First-principles data

Within r2SCAN+SOC, Bi2O2Se [No. 15] (remark: The undoped crystal's own electrons and holes change the coefficient by 10 μV/K or more up to 10¹⁸ per cm³ at 900 K, and the second set's often at heavier doping and lower temperature too. Those values hang on the gap, and on giving electrons and holes the same relaxation time. r2SCAN usually makes a gap too narrow. HSE06 gives these bands a gap of 1.41 eV) is found to have an intrinsic carrier conc. (T = 600 K) of 3.1e+15 per cm³ and an intrinsic carrier conc. (T = 900 K) of 2.3e+17 per cm³.
Within GW (G₀W₀@r2SCAN), Ba2CuO2Br [No. 166] is found to have a quasi-particle pole strength at the valence band top of 0.69 and a Z factor at the conduction band edge of 0.81.
Mn3WO6 [No. 146] (at 300 K) was studied in r2SCAN+U, where its upper cut-off frequency enclosing 50% of the integrated spectral thermal conductivity κ(ω) for 100 nm grains equals 64 1/cm and its upper cut-off frequency enclosing 90% of the integrated spectral thermal conductivity κ(ω) for 100 nm grains equals 182 1/cm.
SrHfSi2O7 [No. 5] was studied in r²SCAN, where its mh* at 8° from [10−1] equals 2.5 mₑ, its mh* at 15° from [101] equals 4.5 mₑ and its b-axis hole effective mass equals 6.5 mₑ.